First-principles data

We ran WC on trigonal NiAgAu2In2 (P3m1) and found that its electronic density of states near the Fermi level (within about 0.2 eV) is 0.303 states/eV per atom.
When orthorhombic BaNiPu2S4 (Cmcm) is calculated with r²SCAN, the d_NN(Ni–S) is 2.26 Å, the d_NN(Pu–S) is 2.71 Å and the d_NN(Ba–S) is 3.11 Å.
When orthorhombic RbSbB2O6 (Pmn21) is calculated with HSE, the net magnetization is 0.0 Bohr magnetons per atom.
When the (100) surface of KSrBiMoO6 (Pna21) is calculated with r²SCAN, the surface energy γ is 0.3 J/m2.
When interstitial C in diamond cubic Si (Fd-3m) is calculated with r2SCAN with HSE06 band edges, the zero-phonon transition energy for electron capture by the q = +1 defect is 0.72 eV, the Franck-Condon shift d_FC for capture of an electron by a center of charge +1 is 0.16 eV, the luminescence band maximum for radiative capture of an electron by the defect with charge +1 is 0.55 eV and the 300 K emission peak width (FWHM) for capture of a CBM electron by the +1 charge state is 0.25 eV.
We ran HSE on a vacancy–Te defect pair (VGa–TeAs) in CuAu-I ordered In0.5Ga0.5As (ordered alloy structure) and found that its M_tot (q = -1) is 1 Bohr magnetons and its M_tot (q = -2) is 0 Bohr magnetons.
We ran r2SCAN+rVV10 on triclinic C19H15NO2S (P-1) and found that its hole effective mass along a is 1.5 m_e.
When β-Al0.25In0.25Ga1.5O3/β-AlGaO3 on β-Ga2O3(−201) is calculated with a dielectric-dependent hybrid + spin-orbit coupling (remark: this method failed a lab check: barrier for holes), the valence-band edge of β-Al0.25In0.25Ga1.5O3 above that of β-AlGaO3 is 0.303 eV.
We ran r²SCAN on monoclinic MgIr2Cu (C2/m) and found that its bandwidth of hyperbolic dispersion is 0.00 eV and its mean interband ε″ (800–2500 nm) is 33.
We ran r2SCAN+rVV10 with HSE06 band edges on a F-on-S substitution (FS) in monoclinic NbS3 (niobium trisulfide) (P21/c) (4e (0.13, 0.07, 0.92), under optimal growth conditions for forming this defect) (remark: further charges may be stable) and found that its ΔE_f(q = 0) with the Fermi energy at the VBM is 0.99 eV and its ΔE_f(q = -1) with the Fermi energy at the VBM is 1.77 eV.
We ran r2SCAN+rVV10 and r2SCAN on monoclinic C12H22CaO14 (calcium gluconate) (C2) and found that its Frohlich constant for electrons is 5.54 and its mean LO phonon frequency ω_LO is 59 meV.
When orthorhombic Mo3NP (Cmcm) is calculated with PBEsol+DMFT, the max. long-lived d moment (PM state) is 0.146 Bohr magnetons, the largest instantaneous d-shell magnetic moment is 1.763 Bohr magnetons and the m*/m_band is 1.168.
When beryllonite (sodium beryllium phosphate) (P21/c) is calculated with r2SCAN+rVV10, the formation energy is -2.7 eV atom⁻¹.
We ran HSE06 + spin-orbit coupling on electron carriers in monoclinic AgGe2BO6 (C2/c) and found that its (S²σ/τ)_max at room temperature is 2.7 ×10¹⁰ W/(m K² s), its (S²σ/τ)_max at T = 600 K is 7.4 ×10¹⁰ W/(m K² s) and its (S²σ/τ)_max at T = 900 K is 13 ×10¹⁰ W/(m K² s).
We ran r²SCAN on catamarcaite (Cu6GeWS8) and found that its ⟨q_Bader⟩(Cu) is 0.54 e, its ⟨q_Bader⟩(Ge) is 1.36 e, its ⟨q_Bader⟩(W) is 1.55 e and its ⟨q_Bader⟩(S) is -0.77 e.
We ran r2SCAN+rVV10 on orthorhombic NiSi(001) on top of cubic MgAu(110) and found that its W_sep is 2.18 J/m2, its shortest film–substrate distance is 2.42 Å and its contact potential V_c is 0.47 eV.
When rhombohedral CaLaPTe (R3m) is calculated with r2SCAN+rVV10, the 11 component of the elastic stiffness tensor in Voigt notation is 102 GPa, the 12 component of the elastic stiffness tensor in Voigt notation is 30.4 GPa, the 13 component of the elastic stiffness tensor in Voigt notation is 36.6 GPa, the 33 component of the elastic stiffness tensor in Voigt notation is 87.5 GPa, the 44 component of the elastic stiffness tensor in Voigt notation is 41.1 GPa and the 14 component of the elastic stiffness tensor in Voigt notation is 11.2 GPa.
We ran r²SCAN on the (021) surface of ZrSi2 (Cmcm) (ending in Si over Si and Zr) and found that its surface energy γ is 1.4 J/m2.
When tetragonal Fe4Pd5Au (P4/mmm) is calculated with r²SCAN, the ⟨q_Bader⟩(Fe) is 0.61 e, the ⟨q_Bader⟩(Pd) is -0.46 e and the ⟨q_Bader⟩(Au) is -0.13 e.
We ran r²SCAN on monoclinic SrHfF6 (P21/c) and found that its hull distance is 15 meV/atom, its E_coh is 5.85 eV atom⁻¹, its mass density is 4.93 g/cm3 and its spin-orbit-corrected formation energy per atom is -4.166 eV atom⁻¹.
We ran r2SCAN+U on monoclinic LiFe(SO4)2 (P21) and found that its hull distance is 10 meV/atom and its mass density is 3.11 g/cm3.
When amorphous Co0.63Fe0.13Cr0.05B0.19 is calculated with r²SCAN (remark: a learned potential made the glass), the ρ is 8.06 g/cm3.
We ran r²SCAN on orthorhombic Ti3PdC (Cmcm) and found that its EFG V_zz (Pd) is 5.56 ×10²¹ V/m², its EFG asymmetry parameter η at the Pd site is 0.41, its Pd quadrupolar coupling magnitude is 88.7 MHz, its position of the highest-frequency peak in the palladium NQR spectrum is 25.8 MHz, its EFG V_zz (C) is 0.36 ×10²¹ V/m² and its EFG asymmetry parameter η at the C site is 0.07.
We ran r²SCAN on K2PuOs3O12 (C2) and found that its formation energy is -1.7 eV atom⁻¹.
We ran r²SCAN on CdInAlTe4 (I-4) and found that its V/N is 35 Å^3/atom.
We ran DFT-LDA on hexagonal Zn2C (P63/mmc) and found that its lowest zone-center optical phonon frequency (negative if imaginary) is -30.49 1/cm.
We ran r²SCAN on tetragonal Zr2RuPd (P4/mmm) and found that its free-carrier plasma frequency is 5.22 eV, its √⟨v_F²⟩ is 4.87 ×10⁵ m/s, its bulk resistivity × electron mean free path is 9.25 ×10⁻¹⁶ Ω m², its lowest Drude plasma frequency is 4.92 eV, its Drude plasma energy (maximum over directions) is 5.78 eV and its ρλ product along the best axis is 7.79 ×10⁻¹⁶ Ω m².
We ran r²SCAN on bcc molybdenum ((111) in-plane biaxial strain of -0.8%) and found that its bulk resistivity at room temperature is 5 μΩ·cm. Measurements on unstrained Mo (Im-3m) find a resistivity of 5 μΩ cm.
We ran r²SCAN on Mg12In3Al (P4/mmm) and found that its free-carrier plasma frequency is 7.40 eV, its √⟨v_F²⟩ is 11.0 ×10⁵ m/s, its bulk resistivity × electron mean free path is 10.2 ×10⁻¹⁶ Ω m², its lowest Drude plasma frequency is 7.15 eV, its Drude plasma energy (maximum over directions) is 7.53 eV and its ρλ product along the best axis is 9.86 ×10⁻¹⁶ Ω m².
When rhombohedral Ba3Be3As2PH3 (R3) ((10-10) in-plane biaxial strain of +0.8%) is calculated with GGA-PBEsol, the V/N is 18 Å^3/atom.
We ran r²SCAN on orthorhombic PrSn2 (Cmmm) and found that its Fermi-level density of states g(E_F) in the presence of SOC is 0.41 per eV per atom.
When tetragonal CaIn (I4/mmm) is calculated with r²SCAN, the density of states at the Fermi level is 0.39 per eV per atom.